r2SCAN+rVV10 gives Tl3CmS3 (P2_1/m) a heat of formation of -1.1 eV per atom.
r2SCAN+rVV10 predicts that a chemically disordered alloy of Cd0.75Ag0.25S (P6_3mc) has a heat of formation of -0.5 eV per atom.
r²SCAN predicts that LiAgP2S6 (C2/c) has a heat of formation of -0.4 eV per atom.
r²SCAN predicts that Zr3Se4 (C2/m) has a heat of formation of -1.5 eV per atom.
r2SCAN+rVV10 gives C12H14N2O4Zn (P-1) a heat of formation of -0.3 eV per atom.
HSE predicts that Sc4Si2N (I4/mmm) (remark: doubtful: it includes the strain energy of another functional's geometry) has a heat of formation of -1.1 eV per atom.
r2SCAN+U predicts that BiCo2O6 (P-31m) has a heat of formation of -1.0 eV per atom.
HSE gives HInO2 (R3m) a heat of formation of -1.4 eV per atom.
SevenNet-l3i5 (machine-learned potential) predicts that ordered Zn0.25Cd0.25Hg0.5S0.75Se0.25 (Pm) has a heat of formation of -0.4 eV per atom.
rev-vdW-DF2 predicts that ordered Hf0.2Ti0.8Te2 (P-3m1) has a heat of formation of -0.7 eV per atom.
r²SCAN predicts that TaRu2Sb (P4/mmm) has a heat of formation of -0.1 eV per atom.
PET-OMAD-S (machine-learned potential) predicts that Al4NP2Bi (Pmm2) has a heat of formation of -0.4 eV per atom.
r²SCAN gives tetragonal Rb2KInF6 a heat of formation of -3.0 eV per atom.
r²SCAN predicts that K2PuAs2O6 (C2/m) has a heat of formation of -2.1 eV per atom.
r²SCAN predicts that a chemically disordered alloy of BaRu0.5Cr1.5As2 (I4/mmm) has a heat of formation of -0.7 eV per atom.
r²SCAN gives RbGdW2O8 (C2/c) a heat of formation of -2.8 eV per atom.
GGA-PBEsol predicts that Ti10Ga3Sb3 (Fmm2) has a heat of formation of -0.6 eV per atom.
BEEF-vdW, with its ensemble's spread gives alpha-BeH2 a heat of formation of 0.0 eV per atom. In the lab, BeH2 (phase not stated) shows a formation enthalpy of -0.0665 eV/atom (298.15 K).
r2SCAN+rVV10 gives a chemically disordered alloy of AlSb0.636As0.364 (F-43m) a heat of formation of -0.3 eV per atom.
r²SCAN predicts that CaLaPt2P2 (P-3m1) has a heat of formation of -1.4 eV per atom.
RPA@r2SCAN predicts that Ru2CuAl3 (Cmmm) has a heat of formation of -0.6 eV per atom.
r²SCAN predicts that MnCo5Ga6 (Immm) has a heat of formation of -0.2 eV per atom.
r²SCAN gives Au3Ru2O6 (C2/m) a heat of formation of -0.7 eV per atom.
GGA-PBEsol predicts that Pr2Hf2O5S2 (I4/mmm) has a heat of formation of -3.2 eV per atom.